Simulation summary

r2SCAN run on monoclinic PtSi₁₅C₁₆ (Cm, no. 8) finished: conventional cell volume (64 atoms) = 675.8 Å³